First-principles data

r2SCAN gives zinc blende boron arsenide a volume of the conventional unit cell of 109.6 Å³ and a number of atoms in the cell of 8.
r2SCAN predicts that MgTiNi2Si2 (space group P21/m) has a cell volume (12 atoms) of 161.2 Å³.
rVV10 gives ordered Sc0.25Al0.75N (space group P-43m, No. 215) a cell volume V (8 atoms) of 93.70 Å³.
r2SCAN predicts that erbium hafnate pyrochlore has a unit cell volume of 1122 Å³ and a number of atoms in the cell of 88.
r2SCAN gives δ-rubidium lead iodide a volume of the conventional unit cell (Z = 4) of 886.6 Å³.
PBEsol gives rock-salt LaTe (space group Fm-3m) a unit cell volume (Z = 4) of 260.9 Å³ and a volume per atom of 32.61 Å³.
LDA gives In2PCl (space group P-6m2, No. 187) a unit cell volume of 244.5 Å³ and a number of formula units Z of 2.
r²SCAN+rVV10 predicts that ZnSn3O4 (space group Pmm2) has a unit cell volume of 135.4 Å³ and a number of formula units Z of 1.
MACE-MPA-0 (machine-learned potential) gives CoGe (space group Pnma) a volume of the unit cell (Z = 4) of 105.9 Å³.
r2SCAN gives ScAlO3 (space group P63cm) a unit cell volume (Z = 6) of 307.2 Å³.
rSCAN predicts that FePt3 (space group P4/mmm, No. 123) (remark: not the ground state) has a volume of the unit cell of 58.55 Å³, a number of formula units Z of 1 and a volume per atom of 14.64 Å³.
PBEsol gives Li4PtO4 (space group I4/m, No. 87) a conventional cell volume (Z = 2) of 172.7 Å³.